We ran r²SCAN on Rh8 Ru1 [I4/mmm, #139] (under biaxial strain of -2% in the (001) plane) and found that its unit-cell edge length a is 7.908 Å, its c-axis lattice parameter is 3.867 Å, its density is 12.69 g/cm3, its mean nearest-neighbor separation is 2.611 Å, its shortest Rh–neighbor distance in the first coordination shell is 2.602 Å and its maximum first-shell bond length around rhodium is 2.720 Å.
We ran HSE06 on SiO2 [P6322] and found that its unit-cell edge length a is 5.093 Å, its c-axis lattice parameter is 8.552 Å, its density is 2.077 g/cm3, its mean nearest-neighbor separation is 1.604 Å, its shortest O–neighbor distance in the first coordination shell is 1.601 Å and its maximum first-shell bond length around oxygen is 1.608 Å. Experiment gives SiO2 (P6322) a = 5.01 Å (β-tridymite (intermediate)). Experiment gives SiO2 (hexagonal) a density of 2650 kg/m³ (298 K).
We ran r2SCAN+D3(BJ) on Hf4S5Se2Te [Cm] and found that its unit-cell edge length a is 25.22 Å, its b is 3.701 Å and its c-axis lattice parameter is 6.402 Å.
When Sn replacing P (site 3 of 5) in Al5 As1 Ga1 P5 [Pm, #6] (substituted fraction x = 1/10) is calculated with r²SCAN, the unit-cell edge length a is 6.727 Å, the b is 3.948 Å, the c-axis lattice parameter is 9.742 Å, the average distance from the dopant site to its 4 nearest neighbors is 2.587 Å and the relative change in mean atomic volume is 3.244 %.